formula  space group  functional  volume per atom [A^3/atom]
Ge4 Se3 Te1  Pm, no. 6  rev-vdW-DF2  24.7
olivine-type CaMgGeO₄  -  r2SCAN meta-GGA  12.8